Simulation summary

compound & symmetry & method & ΔE$_{hull}$ [meV/atom] & cohesive energy (E$_{coh}$) [eV/atom] & DOS at E$_{F}$ [per eV per atom] & Sommerfeld parameter γ from the bare DOS at E$_{F}$ [mJ/(mol K²)] & D$_{calc}$ [g/cm3] \\
\hline
Fe2Ni9Al & P4/mmm & r²SCAN & 0.0 & 4.80 & 0.49 & 13.8 & 8.47 \\